First-principles data

Crystal; Symmetry; System; Method; Result
Ni2Pd3La; P6/mmm; -; MACE-MPA-0 (machine-learned potential); "elastic constant C44 55.65 GPa; Poisson's ratio (Hill average) 0.313; longitudinal speed of sound in a polycrystal 4.513 km/s; transverse speed of sound in a polycrystal 2.355 km/s; elastic Debye temperature 303.1 K"
GaCuOS; P21/c; Co at an interstitial site; the study of a defect (r2SCAN, against HSE06's band edges); "defect's formation energy in mid-gap, under the growth that favours it 1.88 eV; interstitial's formation energy in mid-gap, from its element 1.41 eV"
VTaHfO6; P42nm; -; r2SCAN+U; mean electron effective mass 5.40 m_e
BeNaP(100) slab; P4/nmm; 7.5 Å film; r2SCAN; surface ionization energy 3.76 eV
IrNi2TlO6; R3; -; HSE06; theoretical gap of one spin 2.32 eV
GaAuSe2(010) slab; Pna21; 12.8 Å film; PBEsol; surface energy 0.20 J/m2
Rb6TiF12; R-3; -; HSE06; theoretical gap of one spin 6.73 eV
CsAmS2; R-3m; -; r2SCAN+rVV10; "interband ε2 (3 eV) 1.9; interband ε2 (5 eV) 4.1"